Computed values

We ran DFT-r2SCAN on NdCrO3 [Pnma] (remark: 4f moments left out) and found that its magnetic moment is 0.00 μB per formula unit.
When L12 YPt3 is calculated with DFT-PBE, the magnetic moment is 0.00 μB per formula unit.
When BeGaAsTe [P-421m, #113] is calculated with DFT-r2SCAN, the magnetic moment is 0.00 μB per formula unit.
When KLiMgAs2 [I-4m2, #119] is calculated with r2SCAN+rVV10, the magnetic moment is 0.00 μB per formula unit.